DFT results

## As2CuO6 (C2/c)
r²SCAN+U results
unit-cell volume: 459.0 Å³
number of formula units Z: 4

## AlAs2In3N2 (Pmm2)
r2SCAN results
unit-cell volume: 157.8 Å³
number of formula units Z: 1

## Ga3O4 (gallium oxide) (C2/m)
r2SCAN results
unit-cell volume (Z = 20): 1600 Å³
volume per atom: 11.43 Å³

## δ-titanium dihydride (Fm-3m)
MACE-MPA-0 (a learned potential that was trained on PBE), at its own relaxed structure and not DFT's results
unit-cell volume (Z = 4): 85.08 Å³

## lanthanum tritelluride (LaTe3) (Cmcm)
r²SCAN+rVV10 results
unit-cell volume: 517.4 Å³
number of atoms in the cell: 16

## La-Os-Al compound LaOs3Al2 (P6/mmm)
r2SCAN results
unit-cell volume: 106.3 Å³
number of formula units Z: 1

## N4OSSi2Ti2 (Cm)
MACE-MPA-0+D3(BJ) (machine-learned potential) results
unit-cell volume (20 atoms): 259.6 Å³

## Ag3Ni3Sn2 (Pm)
PBEsol results
unit-cell volume: 122.3 Å³
number of formula units Z: 1

## TiCuAgF8 (P3m1)
BLYP results
unit-cell volume: 154.4 Å³
number of atoms in the cell: 11

## lead dibromide (PbBr2) (P4_2/mnm)
SevenNet-0 (machine-learned potential) results
unit-cell volume: 240.4 Å³
number of atoms in the cell: 6
volume per atom: 40.07 Å³

## Mg-W-Rh compound MgWRh2 (P4/mmm)
r2SCAN results
unit-cell volume: 59.05 Å³
number of formula units Z: 1

## hcp Ir (P63/mmc)
PBEsol results
unit-cell volume: 28.23 Å³
number of atoms in the cell: 2

## La8S9Se3 (Pm)
PBEsol results
unit-cell volume: 496.7 Å³
number of atoms in the cell: 20

## NaVW2O8 (sodium vanadium tungsten oxide) (P2)
PBEsol results
unit-cell volume: 134.4 Å³
number of formula units Z: 1
volume per atom: 11.20 Å³

## ZrVCu2Sn4 (P4mm)
HSE12s results
unit-cell volume (8 atoms): 150.8 Å³

## Th-Pt-Hg compound ThPtHg (P-6m2)
r²SCAN+rVV10 results
unit-cell volume (Z = 1): 67.92 Å³

## dipotassium trisulfide (K2S3) (Cmc2_1)
PBE results
unit-cell volume (Z = 4): 569.7 Å³

## Mg2MnH6 (magnesium manganese hydride) (Fm-3m)
r2SCAN results
unit-cell volume (36 atoms): 272.2 Å³

## GeHfO7Sc2 (Cm)
vdW-DF-cx results
unit-cell volume: 296.8 Å³
number of atoms in the cell: 22

## KLi2As (potassium lithium arsenide) (Pmmn)
MACE-MPA-0 (machine-learned potential) results
unit-cell volume: 191.3 Å³
number of atoms in the cell: 8

## MgAu2O4 (magnesium gold oxide) (I4_1/a)
PBEsol results
unit-cell volume: 328.2 Å³
number of formula units Z: 4
volume per atom: 11.72 Å³

## Ca2C (Fm-3m)
PBEsol results
unit-cell volume (12 atoms): 240.6 Å³

## Y-Pd compound Y3Pd2 (R-3)
r2SCAN results
unit-cell volume (hexagonal axes): 1104 Å³
number of atoms in the cell: 45

## Bi2GePb (R3m)
LDA results
unit-cell volume (hexagonal axes): 343.3 Å³
number of atoms in the cell: 12